Simulation summary

[r2SCAN] FePd6Au in #123: magnetic moment on the iron atom = 3.56 μ_B
[r2SCAN+rVV10] ferroelectric orthorhombic HfO2 (100)/tetragonal ZrO2 (001) interface: W_sep = 3.52 J m-2, shortest interfacial contact distance = 2.13 angstrom, interfacial dipole = 0.161 eV
[r2SCAN] CaCuPtO4 in C2/c: K0 = 126 GPa
[r2SCAN] MgPt2Si2 in #12: Vzz(Mg) = -2.84 ×10²¹ V/m², asymmetry parameter of the electric field gradient at Mg = 0.28, absolute value of the nuclear quadrupole coupling constant of magnesium = 13.7 MHz, highest Mg NQR frequency = 4.04 MHz, Vzz(Si) = 2.48 ×10²¹ V/m²